Calculated properties

Calculations on Sr3Pt3Sn (Cmcm) with r2SCAN meta-GGA yield an average Bader charge of Sr of 1.36 e, an average Bader charge of Pt of -1.33 e and an average Bader charge of Sn of -0.07 e.
With r2SCAN meta-GGA, we obtain for Sr2Ir2InSn3 (Cm) an average Bader charge of Sr of 1.37 e, an average Bader charge of Ir of -1.52 e, an average Bader charge of In of 0.11 e and an average Bader charge of Sn of 0.06 e.
With r2SCAN+U, we obtain for ZnCoSi2O6 (C2/c) an average Bader charge of Zn of 1.37 e, an average Bader charge of Co of 1.45 e, an average Bader charge of Si of 3.33 e and an average Bader charge of O of -1.58 e.
Calculations on TlCd2PaO6 (R3, #146) with r2SCAN meta-GGA yield an average Bader charge of Tl of 1.66 e, an average Bader charge of Cd of 1.31 e, an average Bader charge of Pa of 2.94 e and an average Bader charge of O of -1.20 e.